Computed values

Formula & Space group & Case & Functional & Result \\
\hline
Mg8Pd2Sn3 & Cmmm & (100) surface, 13.0 Å film & optB86b-vdW & E$_{vac}$ − E$_F$ 3.98 eV \\
HfZrSnS6 & R3 & at 0.5 GPa & r²SCAN+D3(BJ) & lowest zone-center optical phonon frequency (negative if imaginary) 48.94 cm^-1 \\